When V2Pd3Pt (space group #25) is calculated with r2SCAN, the net magnetic moment per f.u. is 0.00 Bohr magnetons.
We ran r2SCAN on Y2Tc3Os (space group R-3m) and found that its magnetic moment is 0.00 μB per formula unit.
When MoPt3 (space group #221) is calculated with HSE06, the magnetic moment per formula unit is 2.16 μB.
We ran r²SCAN+rVV10 on Hf2SnV2Se10 (space group #164) (remark: another spin order may be lower) and found that its magnetic moment is 2.24 μB per formula unit.